{"compound": "amorphous Sn45Zn23W20In12 oxide", "method": "r²SCAN with HSE06's shift", "remark": "a learned potential made the glass", "calculated optical band gap (Tauc) [eV]": 3.287, "n at 633 nm": 2.068}
{"compound": "amorphous Ge26Sb21Se30Te23", "method": "r²SCAN with HSE06's shift", "remark": "a learned potential made the glass; this method failed a lab check: Tauc gap, between like materials", "calculated optical band gap (Tauc) [eV]": 0.719}
{"compound": "amorphous Si–Sr–B–O–N (29.2 at.% Si, 10.3 at.% Sr, 3.4 at.% B, 23.4 at.% O and 33.7 at.% N)", "method": "r²SCAN with HSE06's shift", "remark": "a learned potential made the glass", "calculated optical band gap (Tauc) [eV]": 4.589, "n at 633 nm": 1.813}
{"compound": "amorphous Ta–Al–Te–O (19.3 at.% Ta, 9.5 at.% Al, 2.9 at.% Te and 68.3 at.% O)", "method": "r²SCAN with HSE06's shift", "remark": "a learned potential made the glass", "calculated optical band gap (Tauc) [eV]": 4.63, "n at 633 nm": 1.976}
{"compound": "amorphous Al–Ti–La–O (28 at.% Al, 8.4 at.% Ti, 1.9 at.% La and 61.7 at.% O)", "method": "r²SCAN with HSE06's shift", "remark": "a learned potential made the glass", "calculated optical band gap (Tauc) [eV]": 4.502, "n at 633 nm": 1.842}
{"compound": "amorphous GeSeS (atomic ratio Ge:Se:S = 49:24:27)", "method": "r²SCAN with HSE06's shift", "remark": "a learned potential made the glass; this method failed a lab check: Tauc gap, between like materials", "calculated optical band gap (Tauc) [eV]": 1.07}
{"compound": "amorphous B–Ba–Si–O (26.4 at.% B, 6.8 at.% Ba, 6.8 at.% Si and 60 at.% O)", "method": "r²SCAN with HSE06's shift", "remark": "a learned potential made the glass", "calculated optical band gap (Tauc) [eV]": 6.956, "n at 633 nm": 1.579}